DFT results

Cd8Te7Se (space group F-43m), antisite tellurium on the cadmium sublattice, site multiplicity 16, Wyckoff letter e, coordinates 0.62 0.62 0.62 | r²SCAN+rVV10 with HSE06 band edges (remark: further charges may be stable) | trap level E_t − E_v (+/2+) 0.08 eV | trap depth E_c − E_t (+/2+) 1.32 eV | trap level E_t − E_v (0/+) 0.28 eV | trap depth E_c − E_t (0/+) 1.12 eV
Y3Ni2Ru (space group P4/mmm) | DFT (r2SCAN) | Im ε_inter at ħω = 0.5 eV 67 | Im ε_inter at ħω = 0.75 eV 53 | Im ε_inter at ħω = 1 eV 34 | Im ε_inter at ħω = 1.25 eV 24 | Im ε_inter at ħω = 1.5 eV 17 | Im ε_inter at ħω = 2 eV 12
RbCsAg4P2 (space group I-4m2) | DFT-PBEsol | effective mass of electrons 0.21 m₀
TiNi9Al2 (space group P4/mmm) | DFT (r2SCAN) | density of states at the Fermi level 0.61 per eV per atom
Cu5Si2S7 (space group C2) | MS-PBEl | mean density of states in a window of roughly ±0.4 eV centred on E_F 0.436 states/eV per atom
LiBa4U3O12 (space group Im-3m) | r²SCAN+U | electron density-of-states effective mass 10 m₀ | effective density of states at the conduction band edge at 300 K 8e+20 cm^-3 | energy distance to the next-lowest conduction band with the same spin orientation 0.00 eV | DOS effective mass m*_DOS (holes) 45 m₀ | effective density of states in the valence band at 300 K 7.7e+21 cm^-3 | separation of the two highest valence bands in the VBM spin channel 0.00 eV
triclinic FeVO4 | r²SCAN+U | mean Bader charge on iron atoms 2.00 e | mean Bader charge on vanadium atoms 2.32 e | mean Bader charge on oxygen atoms -1.08 e
Mg2Al2Se4S (space group P-3m1), calculated at 300 K | r²SCAN+rVV10 | lattice thermal conductivity along the a axis 7.7 W/m·K | b-direction phonon thermal conductivity k_ph 7.7 W/m·K | lattice thermal conductivity κ_l in the c direction 0.92 W/m·K
FeCu4ZnAl2 (space group P4/mmm) | DFT (r2SCAN) | Fe 3d contribution to N(E_F) in states per eV per Fe atom 0.46 | Cu 3d contribution to N(E_F) in states per eV per Cu atom 0.063 | Zn 3d contribution to N(E_F) in states per eV per Zn atom 0.007 | Al 3p contribution to N(E_F) in states per eV per Al atom 0.26
Ti6PbC5 (space group P63/mmc) | DFT (r2SCAN) | V/N 11.9 Å^3/atom
ZrW2B2 (space group I4/mmm) | DFT-PBEsol | lowest optical phonon frequency at Γ (imaginary shown as negative) 144.4 cm-1
Sr15Ge17O48 (space group I4mm), no spin | r²SCANh | calculated band gap 1.82 eV
amorphous Sb28Ge23P14Te35 | r²SCAN+rVV10 (remark: a learned potential made the glass; its conductivities tend to be high) | Cahill-Pohl minimum thermal conductivity at 300 K 0.32 W/m·K | Cahill–Pohl κ_min in the high-temperature limit 0.32 W/m·K | longitudinal speed of sound 2.67 km s⁻¹ | shear-wave velocity V_S 1.46 km s⁻¹
Fe6AlSi (space group P4/mmm) | DFT (r2SCAN) | Fe 3d orbital occupancy per atom 6.8 | iron 3d band centre (filled states only, Fermi level at zero) -2.62 eV | Al 3p orbital occupancy per atom 2.7 | aluminum 3p band centre (filled states only, Fermi level at zero) -3.79 eV | Si 3p orbital occupancy per atom 3.3 | silicon 3p band centre (filled states only, Fermi level at zero) -4.61 eV
V2CoPt8 (space group C2/m) | DFT (r2SCAN) | highest ν_NQR(Co) 7.47 MHz
Pt2Ga3 (space group P-3m1) | DFT (r2SCAN) | DOS at E_F with SOC 0.24 per eV per atom